Computed values

Calculations on Ti(0001) (P63/mmc) on top of CuAlSe2(103) (I-42d) with r²SCAN+rVV10 with HSE06 band edges (remark: this method failed a lab check: a barrier's change between two metals on one substrate) yield an n-type Schottky barrier of 0.738 eV and a p-type Schottky barrier of 1.57 eV.
With r²SCAN with HSE06 band edges, we obtain for an oxygen dopant on a phosphorus site (O_P) in orthorhombic IrPTe in Pbca, no. 61 a (0/+) CTL above the VBM of 1.03 eV, a (0/+) CTL below the CBM of 0.50 eV, a (-/0) CTL above the VBM of 1.19 eV and a (-/0) CTL below the CBM of 0.34 eV.
With hybrid DFT (HSE06), we obtain for Cs3PrY2Se6 in C2/m (remark: 4f levels left out) a calculated min. direct gap of 3.01 eV.
With DFT (r2SCAN), we obtain for CaHgF6 in R-3 an electron density-of-states effective mass of 6.6 m_0, an effective density of states for electrons at T = 300 K of 4.2e+20 cm^-3, an energy separation to the next conduction band of the same spin of 0.00 eV, a ΔE from CBM to opposite-spin CBM of 4.58 eV, a hole effective mass m_h* of 10 m_0 and a density of states effective mass of holes of 13 m_0.
With r²SCAN+rVV10, we obtain for Sr2Pd3Bi3 in Immm a N(E_F) with SOC of 0.30 per eV per atom.
Calculations on trigonal LaInGa in P3m1, no. 156 with DFT (r2SCAN) (remark: metallic, and in good metals electrons carry most of the heat) yield a B/G ratio of 1.37, a longitudinal acoustic velocity of 4.24 km s⁻¹, a v_t of 2.58 km s⁻¹, a v_m of 2.85 km s⁻¹, a Debye temperature of 283 K and a κ_min of 0.58 W m-1 K-1.
With r²SCAN+rVV10 with HSE06 band edges, we obtain for CaI2(0001) (P-3m1) with an InSe(0001) (R3m) overlayer an E_v(InSe) - E_v(CaI2) of 1.31 eV and an E_c(InSe) - E_c(CaI2) of -1.85 eV.
With DFT (r2SCAN), we obtain for YVO4 in Cmcm an electron effective mass of 1.50 m_0.
Calculations on orthorhombic Ag2GeO3 in Cmc21, no. 36 with HSE06 + SOC yield a S (undoped, 600 K) of -780 μV K⁻¹ and a S (undoped, 900 K) of -544 μV K⁻¹.
Calculations on a (001)-oriented surface of tetragonal Cu3SbSe4 in I-42m, no. 121 (terminated by half a plane of Cu, with 2 Se beneath) with DFT (r2SCAN) yield a mean tensile surface stress (τ_11 + τ_22)/2 of 0.2 N/m.
With r²SCAN+rVV10, from the optical spectrum, we obtain for Zr3AlC2 MAX phase in P63/mmc a free-carrier plasma energy of 3.47 eV.
With DFT (r2SCAN), we obtain for CaYGa3 in Cmcm (remark: metallic, and in good metals electrons carry most of the heat) a B/G ratio of 1.32, a longitudinal acoustic velocity of 4.91 km s⁻¹, a v_t of 3.02 km s⁻¹, a v_m of 3.33 km s⁻¹, a Debye temperature of 350 K and a κ_min of 0.76 W m-1 K-1.
With r²SCAN+D3(BJ), we obtain for trigonal InGaTe2 in P3m1, no. 156 (biaxially strained by +2.4% in the (0001) plane) a length of lattice vector a of 4.289 Å, a lattice parameter c of 17.12 Å, a volumetric mass density of 5.354 g/cm³, a ⟨d_NN⟩ of 2.699 Å, a shortest bond length from Te to its first coordination sphere of 2.736 Å and a longest Te–X distance (X = first-shell neighbor) of 2.836 Å.
With DFT (r2SCAN), we obtain for rhombohedral Ce5Mn2B6 in R-3m, no. 166 a nearest-neighbour spacing d(B–B) of 1.78 Å, a first-neighbor distance r(Mn–B) of 2.20 Å, a first-neighbor distance r(Ce–B) of 2.76 Å and a first-neighbor distance r(Ce–Mn) of 2.91 Å.
Calculations on MgAu2Se4 in I41/a with DFT (r2SCAN) yield a calculated band-gap energy of 0.41 eV.
With DFT (r2SCAN), we obtain for rhombohedral Ca4Th3UN8 in R-3m, no. 166 a μ_U of 1.23 Bohr magnetons.
With DFT (r2SCAN), we obtain for rhombohedral Ca3LaRh8 in R3m, no. 160 a La 5d electron count per atom (filled states) of 2.3, a DOS-weighted average of E − E_F over occupied La 5d states of -2.37 eV, a La 4f electron count per atom (filled states) of 0.2, a DOS-weighted average of E − E_F over occupied La 4f states of -1.61 eV, a Rh 4d electron count per atom (filled states) of 8.4 and a DOS-weighted average of E − E_F over occupied Rh 4d states of -2.16 eV.
With DFT (r2SCAN), we obtain for FeRh4Zn2In in P4/mmm (remark: metallic, and in good metals electrons carry most of the heat) a B/G ratio of 2.29, a longitudinal acoustic velocity of 5.40 km s⁻¹, a v_t of 2.84 km s⁻¹, a v_m of 3.18 km s⁻¹, a Debye temperature of 391 K and a κ_min of 1.1 W m-1 K-1.
With DFT (r2SCAN), we obtain for ScNi2In in P63/mmc a λ at the reflectance dip of 530 nm and a reflectance at the dip of 38 %.
Calculations on monoclinic KAmHfZrO6 in Cm, no. 8 with DFT (r2SCAN) yield a μ_Am of 5.44 Bohr magnetons.
Calculations on trigonal CrCmTeO6 in P-31c, no. 163 with r²SCAN+U yield an electron density-of-states effective mass of 0.35 m_0, an effective density of states for electrons at T = 300 K of 5.2e+18 cm^-3, an energy separation to the next conduction band of the same spin of 0.35 eV, a ΔE from CBM to opposite-spin CBM of 0.47 eV, a hole effective mass m_h* of 7.7 m_0 and a density of states effective mass of holes of 13 m_0.
With r²SCAN+U, we obtain for monoclinic Ni2Mn3O8 in C2/m, no. 12 a volume of 10.0 Å3/atom.
With DFT (r2SCAN), we obtain for orthorhombic Ag2GeSiS4 in Pmn21, no. 31 an elastic shear modulus of 15.3 GPa, an elastic modulus (E) of 41.4 GPa, a Poisson ratio (ν) of 0.35, a volumetric mass density of 4.24 g/cm³, a hydrostatic bulk modulus of 45.4 GPa and a universal anisotropy index (5G_V/G_R + K_V/K_R − 6) of 2.0.
With r²SCAN+rVV10, we obtain for rhombohedral NiZr19Br19 in R-3, no. 148 a calculated band-gap energy of 0.00 eV.
Calculations on monoclinic CuBiO2 in P21/m, no. 11 with LAK yield a calculated minimum direct band gap of 1.365 eV.
Calculations on trigonal Ti3WC2As2 in P3m1, no. 156 with DFT (PBEsol) yield a lowest zone-centre optic mode frequency (negative when imaginary) of 113.4 cm-1.
Calculations on C14H10N4O3 in P-1 with r²SCAN+rVV10 shifted to the HSE06 gap yield a calculated E_onset − E_g of 0.12 eV, a direct-transition absorption onset at α = 10 × 10⁴ cm⁻¹ of 2.42 eV, an absorption coefficient at 589 nm from direct transitions of 0.00 per μm and a photovoltaic efficiency limit of a 0.5 μm film from direct optical transitions of 14.4 %.
Calculations on K2VO(P2O7) in P4bm with r²SCAN+U shifted to the HSE06 gap yield a zero-frequency electronic refractive index of 1.61, an ion-clamped dielectric constant of 2.61, a n at 589 nm of 1.63, a zero-frequency electronic birefringence Δn(0) of 0.095, a birefringence at 589 nm of 0.099 and an Abbe number (ν_d) of 59.
Calculations on trigonal Ag4Au2InSn in P3m1, no. 156 (1/1 superlattice) with PBEsol+D3(BJ) yield a DOS within ~0.4 eV of E_F of 0.296 states/eV per atom.
With r²SCAN+SOC, we obtain for Ta4Pd3Pt3 in Cmmm a DOS within ~0.4 eV of E_F of 0.645 states/eV per atom and a ΔH_mix relative to Ta2Pd3 (I4/mmm) and Ta2Pt3 (I4/mmm) of -13.00 meV atom⁻¹.
Calculations on silicon tantalum oxide glass (Si0.64Ta0.36O2.18) with a learned potential yield a specific mass of 3.914 g/cm³, an atomic density of 63.521 atoms/nm³ and a mean cationic coordination number of 4.434.
With r²SCAN + SOC, we obtain for cubic Mg6Bi2PN in Fm-3m, no. 225 (remark: The undoped crystal's own electrons and holes change the coefficient by 10 μV/K or more up to 10¹⁸ per cm³ at 600 K and up to 10¹⁹ at 900 K, and the second set's often at heavier doping and lower temperature too. Those values hang on the gap, and on giving electrons and holes the same relaxation time. r2SCAN usually makes a gap too narrow. HSE06 gives these bands a gap of 0.61 eV) an intrinsic carrier concentration at 300 K of 6.3e+13 cm^-3, an intrinsic carrier concentration at 600 K of 7.3e+16 cm^-3 and an intrinsic carrier concentration at 900 K of 1.1e+18 cm^-3.